monoclinic Pd6Ni2Sb (C2/m) by r²SCAN => crystallographic density Dx 11.04 g/cm³, cohesive energy 4.21 eV/atom, electronic DOS g(EF) 0.574 per eV per atom
tetragonal AlSr2BaO (P4/mmm) by r²SCAN => crystallographic density Dx 4.037 g/cm³, average nearest-neighbor distance 2.828 angstrom, cell parameter a 5.165 angstrom, c-axis lattice parameter 5.482 angstrom, average bond length from Ba to its 2 closest atoms 2.741 angstrom, average bond length from Sr to its 2 closest atoms 2.583 angstrom